When CrZr3S8 (R-3m, rhombohedral) (600 K) is calculated with r²SCAN+rVV10 (remark: metallic, and in good metals electrons carry most of the heat; the lattice part leaves out scattering by electrons, so may be too high), the grain-interior phonon thermal conductivity parallel to a at 100 nm grain size is 2.3 W/(m·K), the b-axis lattice thermal conductivity of a single 100 nm grain is 2.3 W/(m·K) and the lattice thermal conductivity along the c axis within a single 100 nm grain is 0.77 W/(m·K).
When ScAuZn (Immm) is calculated with r2SCAN, the shortest Zn–Zn distance is 2.47 Å, the dNN(Au–Zn) is 2.56 Å and the dNN(Sc–Au) is 2.95 Å.
When Rb2Pt(SeO3)2 (C2/m) is calculated with r²SCAN+rVV10, the dNN(Se–O) is 1.66 Å, the dNN(Pt–O) is 2.01 Å and the dNN(Rb–O) is 2.76 Å.
When Ag3In8Ga (Pm-3m, cubic) is calculated with r2SCAN, the imaginary part of the interband dielectric function at 3 eV is 5.9 and the imaginary part of the interband dielectric function at 5 eV is 2.2.
We ran r2SCAN on Y3ZnAl3Ge2 (P-62m, hexagonal) (remark: metallic, and in good metals electrons carry most of the heat) and found that its ratio of bulk to shear moduli (K/G) is 1.65, its vl is 5.49 km s⁻¹, its transverse acoustic velocity is 3.18 km s⁻¹, its mean sound velocity vm is 3.53 km s⁻¹, its θ_Debye is 387 K and its minimum phonon thermal conductivity is 0.89 W/(m·K).
We ran PBEsol on body-centered cubic elemental tantalum and found that its density of states within about 0.2 eV of the Fermi energy is 1.329 states/eV per atom and its average vF is 6.071 10⁵ m/s.
When PtAgCuAl3 (Pmm2, orthorhombic) is calculated with HISS, the density of states within about 0.2 eV of the Fermi energy is 0.302 states/eV per atom.
We ran r2SCAN on barium yttrium oxide (Fd-3m, cubic) (600 K) and found that its phonon frequency below which 50% of the heat is carried is 55 cm-1 and its phonon frequency below which 90% of the heat is carried is 155 cm-1.